First-principles data

BaPtSr2 (space group Cmcm, No. 63) by r2SCAN+rVV10 => average Bader volume of Ba 40.7 Å^3, average Bader volume of Sr 34.3 Å^3, average Bader volume of Pt 48.6 Å^3
O8Sn3Ti (space group Immm, No. 71), Ti on the Sn site, 2b lattice site, (x, y, z) = (0, 0.5, 0.5), growth limit where this defect forms most easily by r2SCAN with HSE06 band edges => defect formation energy E^f for a mid-gap Fermi level 0.00 eV
Al-terminated V2AlC(0001)–W(110) interface by r2SCAN+rVV10 => ideal work of separation 4.33 J m⁻², adhesion work (no more than twice the surface energy of the metal) 4.33 J m⁻², contact angle 84 deg, separation between the metal and substrate slabs 2.21 angstrom
ordered YSi1.5Ge0.5 (space group C222_1, No. 20) by DFT (PBEsol) => longitudinal sound velocity v_l (polycrystalline) 5.209 km/s, shear sound speed (polycrystalline) 2.576 km/s, Debye temperature (elastic) 321.0 K